Computed values

* SrPd2Al3 (Cmcm): DFT-r2SCAN reflectivity (450 nm) 48 %, reflectivity (550 nm) 51 %, reflectivity (633 nm) 50 %, reflectivity (650 nm) 51 %